DFT results

WC run on ZrRhCuIn(110) (F-43m, No. 216), slab thickness = 11.3 Å finished: WF = 3.76 eV
r²SCAN+rVV10 run on NpI3Cl (Cmcm, No. 63) finished: cohesive energy (E_coh) = 3.45 eV atom⁻¹, ρ_calc = 5.26 g/cm³, ΔHf (incl. SOC) = -1.325 eV atom⁻¹
r²SCAN+SOC run on Ba2Cu2RhO6 (C2/m, No. 12) finished: spin magnetization μ₀M = 0.22 T
DFT (r2SCAN) run on MnWF6 (R-3, No. 148) finished: lowest Γ-point phonon frequency excluding acoustic modes (imaginary reported as negative) = -113.6 cm⁻¹